First-principles data

* tetragonal HgLi2Br4 (space group I-4): r2SCAN+rVV10 vibrational entropy (50 K) 73.5 J/(mol K), vibrational entropy (100 K) 142.8 J/(mol K), vibrational entropy (200 K) 238.0 J/(mol K), vibrational entropy (298 K) 301.0 J/(mol K), vibrational entropy (600 K) 418.6 J/(mol K), vibrational entropy (1000 K) 506.8 J/(mol K)
* orthorhombic Ga9Co4Y11 (space group Cmmm): r2SCAN energy above hull 107 meV/atom, cohesive energy 4.24 eV/atom, states at Fermi level 0.48 per eV per atom, unenhanced Sommerfeld coefficient 26.9 mJ/(mol K²), density 6.08 g/cm³
* monoclinic Au3YS3 (space group P2/c): PET-MAD, harmonic, on a structure that the potential relaxed and DFT didn't ratio of the lowest phonon gap's upper edge to its lower (1 if there is no gap) by a learned potential 1.07, zero-point energy by a learned potential 31.4 meV per atom, vibrational entropy at 298 K by a learned potential 279.3 J/(mol K)
* Hf3MoRu2 (space group P4/mmm): PBEsol+DMFT electronic heat capacity coefficient γ 10.464 mJ/(mol K²)
* trigonal Zr5MnBa24O36 (space group P-3): a learned potential, harmonic, at constant volume, without any electrons' part, on a structure that the potential relaxed and DFT didn't harmonic heat capacity at 298 K by a learned potential 1432 J/(mol K)
* hexagonal Ga2Mo2C (space group P6_3/mmc): PBEsol+DMFT electronic heat capacity coefficient γ 4.865 mJ/(mol K²)
* tetragonal AuWTi2 (space group P4/mmm): r2SCAN energy above hull 36 meV/atom, cohesive energy 5.48 eV/atom, states at Fermi level 0.80 per eV per atom, unenhanced Sommerfeld coefficient 7.52 mJ/(mol K²), density 12.13 g/cm³, formation energy with spin-orbit coupling -0.301 eV/atom
* monoclinic Sc4PSeS2 (space group P2/m): r2SCAN energy above hull 21 meV/atom, cohesive energy 5.47 eV/atom, states at Fermi level 0.45 per eV per atom, unenhanced Sommerfeld coefficient 8.48 mJ/(mol K²), density 3.94 g/cm³
* orthorhombic AgPoBr4 (space group Cccm): r2SCAN+rVV10 energy above hull 46 meV/atom, cohesive energy 2.35 eV/atom, states at Fermi level 0.16 per eV per atom, unenhanced Sommerfeld coefficient 2.28 mJ/(mol K²), density 5.55 g/cm³, formation energy with spin-orbit coupling -0.423 eV/atom
* hexagonal Y2TlCsS4 (space group P-6m2): r2SCAN+rVV10 isochoric heat capacity (50 K) 69.6 J/(mol K), isochoric heat capacity (100 K) 129.6 J/(mol K), isochoric heat capacity (200 K) 175.2 J/(mol K), isochoric heat capacity (298 K) 188.0 J/(mol K), isochoric heat capacity (600 K) 196.8 J/(mol K), isochoric heat capacity (1000 K) 198.4 J/(mol K)
* tetragonal Au2Lu (space group I4/mmm): r2SCAN isochoric heat capacity (50 K) 44.4 J/(mol K), isochoric heat capacity (100 K) 64.5 J/(mol K), isochoric heat capacity (200 K) 72.0 J/(mol K), isochoric heat capacity (298 K) 73.5 J/(mol K), isochoric heat capacity (600 K) 74.4 J/(mol K), isochoric heat capacity (1000 K) 74.7 J/(mol K)
* trigonal Cu3Pd4As2 (space group P-3m1): r2SCAN energy above hull 76 meV/atom, cohesive energy 3.93 eV/atom, states at Fermi level 0.31 per eV per atom, unenhanced Sommerfeld coefficient 6.66 mJ/(mol K²), density 10.03 g/cm³
* hexagonal Au3CuNi8 (space group P-6m2): PBEsol+DMFT electronic heat capacity coefficient γ 143.9 mJ/(mol K²)
* fluorite-type Sn2Pt: LDA lowest optical phonon at the zone centre (negative if imaginary) 132.8 cm⁻¹, mean linear thermal expansion coefficient at 300 K 11.12 10⁻⁶/K, mean Grüneisen parameter at 300 K 2.067, heat capacity at constant pressure at 300 K 75.00 J/(mol K), entropy at 298.15 K 126.93 J/(mol K)
* NiFeO(PO4) (space group Pnma): r2SCAN+U isochoric heat capacity (50 K) 15.2 J/(mol K), isochoric heat capacity (100 K) 51.2 J/(mol K), isochoric heat capacity (200 K) 105.6 J/(mol K), isochoric heat capacity (298 K) 136.8 J/(mol K), isochoric heat capacity (600 K) 176.0 J/(mol K), isochoric heat capacity (1000 K) 189.6 J/(mol K)
* cubic SnTi3 (space group Pm-3m), under +3.38% shear between [110] and [001]: PBEsol+DMFT electronic heat capacity coefficient γ 19.024 mJ/(mol K²)